Simulation summary

Crystal; Symmetry; System; Theory; Median phonon mean free path for heat conduction [nm]; Median heat-carrier speed [km/s]; Median heat-carrier lifetime [ps]
YScN2; R-3m; at 600 kelvin; r2SCAN; 11; 4.0; 2.5
BaCr4S7; P21/c; at 300 kelvin; r2SCAN; 6.3; 1.9; 3.7
La3AgGeS7; P63; at 600 K; r2SCAN; 12; 2.3; 6.0
Ag4HfTe4; I-42m; at 300 kelvin; r²SCAN+rVV10; 52; 1.3; 40
Ca3RhO6; R-3; at 600 kelvin; r2SCAN; 24; 3.2; 6.5
GaOF; P41212; at 300 K; r2SCAN; 33; 3.0; 9.0
BaTiN2; P4/nmm; at 600 kelvin; r2SCAN; 11; 2.8; 5.0
α-magnesium antimonide; -; at 300 kelvin; r²SCAN+rVV10; 7.7; 2.0; 3.6